Cs2O2 (Immm), N on O's site
functional: r2SCAN+rVV10 with HSE06 band edges
(+/0) donor level above the valence band: 0.72 eV
(+/0) donor level below the conduction band: 2.50 eV
(0/-) acceptor level above the valence band: 2.77 eV
(0/-) acceptor level below the conduction band: 0.46 eV

C (Fd-3m), substitutional N
functional: DFT (r2SCAN)
(+/0) donor level above the valence band: 2.80 eV
(0/-) acceptor level above the valence band: 4.04 eV
measured: C (diamond, Fd-3m): defect level below the conduction band 1.7 eV (for N, deep donor)

AlAuTe2 (Ibam), antisite Te on the Al sublattice
functional: hybrid DFT (HSE06)
(+/0) donor level above the valence band: 0.46 eV
(+/0) donor level below the conduction band: 0.94 eV
(0/-) acceptor level above the valence band: 0.82 eV
(0/-) acceptor level below the conduction band: 0.58 eV

Ga7InO12 (P-1), Mg substitutional on In
functional: DD-RSH-CAM
remark: further charges may be stable
(0/-) acceptor level above the valence band: 2.23 eV
(0/-) acceptor level below the conduction band: 3.19 eV

CuMgInTe3 (Cm), Zn on Cu's site
functional: hybrid DFT (HSE06)
(+/0) donor level above the valence band: 1.40 eV
(+/0) donor level below the conduction band: 0.02 eV

gittinsite (ZrCaSi2O7), O monovacancy, site 2b at 0 0.23 0.5
functional: r2SCAN with HSE06 band edges
remark: further charges may be stable
(2+/0) transition level above the valence band: 3.98 eV
(2+/0) transition level below the conduction band: 2.61 eV

cubic ZnS, F substitutional on S
functional: r2SCAN with HSE06 band edges
(+/-) transition level above the valence band: 2.55 eV
(+/-) transition level below the conduction band: 0.82 eV

fergusonite NbLaO4, O monovacancy, site 8f at 0.15 0.29 0.66
functional: DD-RSH-CAM
remark: further charges may be stable
(2+/+) double donor level above the valence band: 4.53 eV
(2+/+) double donor level below the conduction band: 2.05 eV
(+/0) donor level above the valence band: 4.63 eV
(+/0) donor level below the conduction band: 1.96 eV